First-principles data

With r2SCAN with spin–orbit coupling, we obtain for electrons in tarbuttite (HO₅PZn₂) a Seebeck coefficient S at room temperature and doping concentration 1e+18 cm⁻³ of -384 μV K⁻¹, a Seebeck coefficient S at room temperature and doping concentration 1e+19 cm⁻³ of -195 μV K⁻¹ and a Seebeck coefficient S at room temperature and doping concentration 1e+20 cm⁻³ of -59 μV K⁻¹.
Calculations on Sb₂Se₂Te [R-3m] (uniaxial ε_[0001] = +2%, ε_⊥ = 0) with r2SCAN+D3(BJ) yield a strain-induced change in total energy of 1.197 meV/atom and a uniaxial tensile stress (negative in compression) of 0.631 GPa.
With r2SCAN with spin–orbit coupling, we obtain for Cd2TeSe [R3m] (remark: The undoped crystal's own electrons and holes change the coefficient by 10 μV/K or more up to 10¹⁸ per cm³ at 600 K and up to 10¹⁹ at 900 K, and the second set's often at heavier doping and lower temperature too. Those values, of which some even have their sign reversed, hang on the gap, and on giving electrons and holes the same relaxation time. r2SCAN usually makes a gap too narrow. HSE06 gives these bands a gap of 0.77 eV) an a-axis electrical conductivity per relaxation time σ/τ of the undoped material at room temperature of 0.00026 ×10¹⁸ per Ω m s, an a-axis electrical conductivity per relaxation time σ/τ of the undoped material at 600 K of 0.044 ×10¹⁸ per Ω m s, an a-axis electrical conductivity per relaxation time σ/τ of the undoped material at 900 K of 0.31 ×10¹⁸ per Ω m s, an intrinsic c-axis conductivity normalised by the relaxation time τ at room temperature of 0.00019 ×10¹⁸ per Ω m s, an intrinsic c-axis conductivity normalised by the relaxation time τ at 600 K of 0.034 ×10¹⁸ per Ω m s and an intrinsic c-axis conductivity normalised by the relaxation time τ at 900 K of 0.24 ×10¹⁸ per Ω m s.
Calculations on AgMnAs2O7 [P1] with HSE06 yield a largest site-resolved magnetic moment of 3.34 μB, a J_s of 0.00 T and an E(lowest non-FM order) − E(FM) of -2 meV per magnetic atom.
Calculations on Hf₂Ir₃Y₂ [R-3m] with r2SCAN yield a theoretical energy gap of 0.00 eV.
With r2SCAN+U, we obtain for NaMn7O12 [Im-3] a closest Mn–O contact distance of 1.92 angstrom and a closest Na–O contact distance of 2.65 angstrom.
Calculations on CuNd₂RbS₄ [Cmcm] with r2SCAN yield an RMS atomic displacement (Cu, a axis, 298 K) of 0.134 angstrom, a root mean square displacement (RMSD) of Cu along the crystallographic b axis at 298 K of 0.120 angstrom, a Cu c-axis RMS displacement at 298 K of 0.105 angstrom, an RMS atomic displacement (S, a axis, 298 K) of 0.090 angstrom, a root mean square displacement (RMSD) of S along the crystallographic b axis at 298 K of 0.097 angstrom and a S c-axis RMS displacement at 298 K of 0.103 angstrom.
With PBEsol, we obtain for Co₄NiTa [F-43m] a Debye temperature Θ_D from the average sound velocity of 437.5 K.
Calculations on Hf₆PdSb₂ [P-62m] with r2SCAN yield a plasma frequency ω_p of 3.41 eV, a √⟨v_F²⟩ of 4.26 ×10⁵ m/s, a resistivity–mean free path product (ρλ) of 18.5 ×10⁻¹⁶ Ω m², an ω_p,min of 1.48 eV, a plasma frequency along the direction where it is highest of 5.51 eV and a product of bulk resistivity and mean free path (ρ_0λ) along the optimal axis of 7.15 ×10⁻¹⁶ Ω m².
Calculations on MgPd₅Zr₄ [P4/mmm] with r2SCAN yield a wavelength of the dip in R(λ) of 420 nm and a dip reflectivity R_dip of 28 %.
With PET-OMAD-S (machine-learned potential), we obtain for Cd₅SSe₂Te₂ [R3m] an arithmetic mean of the Voigt and Reuss shear moduli of 26.29 GPa, a Hill Young's modulus E_H of 69.12 GPa, an elastic tensor component C11 of 92.95 GPa, an elastic tensor component C12 of 42.97 GPa, an elastic tensor component C13 of 48.53 GPa and an elastic tensor component C33 of 93.19 GPa.
Calculations on Ag₅Ca₆Cu [Cmmm] with r2SCAN yield a modulus of rigidity (G) of 16.1 GPa, a Young modulus of 42.6 GPa, a Poisson coefficient of 0.32, a ρ_calc of 4.75 g/cc, an inverse volume compressibility of 40.3 GPa and a universal anisotropy index A^U of 0.17.
With r2SCAN, we obtain for C15 LaRu₂ [Fd-3m] a La 5d partial density of states at the Fermi level per eV per La atom of 0.30, a La 4f partial density of states at the Fermi level per eV per La atom of 0.084 and a Ru 4d partial density of states at the Fermi level per eV per Ru atom of 1.33.
With r2SCAN, we obtain for CaRhRuO6 [P-31c] a convex hull distance ΔE_hull of 55 meV/atom, a cohesive energy of the solid of 4.91 eV per atom and a ρ_calc of 4.98 g/cc.
With r2SCAN, we obtain for Cu₂Ga₂HfY [P-6m2] a n(Ga 4s) per atom summed over filled states of 1.2, a DOS-weighted average of E − E_F over occupied Ga 4s states of -6.74 eV, a n(Ga 4p) per atom summed over filled states of 2.6 and a DOS-weighted average of E − E_F over occupied Ga 4p states of -2.53 eV.
Calculations on Fm-3m NdTe(100) on P63/mmc Nb2GaC(0001) with r2SCAN+rVV10 yield a work of separation per unit area of 2.25 J/m^2, a closest atomic contact across the interface of 2.83 angstrom and a contact potential of -1.79 eV.